crystal  space group  case  theory  result
hcp Ni(10-11) surface  -  5.6 Å film  DFT-PBEsol  mean NN distance 2.409 Å; slab thickness between the outermost nuclei 3.944 Å; separation of the closest pair of atoms 2.399 Å
Ni9GeSb2  P4/mmm  -3% uniaxial strain along [001], other dimensions held  DFT-r2SCAN  mean NN distance 2.512 Å; shortest center-to-vertex distance in the Sb coordination polyhedron 2.569 Å; longest Sb–X distance (X = first-shell neighbor) 2.580 Å
Ca2ScCu9(1 0 0) surface  C2/m, No. 12  8.2 Å film  DFT-r2SCAN  mean NN distance 2.525 Å; slab thickness between the outermost nuclei 7.361 Å; separation of the closest pair of atoms 2.351 Å
Sr2ZnPAs(1 0 0) surface  Cmc2_1, No. 36  8.4 Å film  DFT-PBEsol  mean NN distance 2.597 Å; slab thickness between the outermost nuclei 6.629 Å; separation of the closest pair of atoms 2.303 Å